{"formula": "Pt2Ag7", "sg": "P-3m1", "xc": "r²SCAN+rVV10", "magnetic moment [μB per formula unit]": 0.00}
{"formula": "Li2FeGaO4", "sg": "P2/m", "xc": "r2SCAN", "magnetic moment [μB per formula unit]": 0.00}
{"formula": "Na2PbNiO4", "sg": "C2/m", "xc": "r²SCAN+U", "magnetic moment [μB per formula unit]": 0.67}
{"formula": "UNiP2", "sg": "P4/nmm", "xc": "r2SCAN", "remark": "another spin order may be lower", "magnetic moment [μB per formula unit]": 1.39}